Compound & Space group & Functional & Result \\
\hline
CsScCdS3 & Cmcm & DFT (r2SCAN) & volume of the unit cell (Z = 4) 648.5 Å³; volume per atom 27.02 Å³ \\
Rb$_{4}$Ag$_{2}$SbAs & #38 & r²SCAN+rVV10 & volume of the unit cell 552.5 Å³; number of atoms in the cell 16; volume per atom 34.53 Å³ \\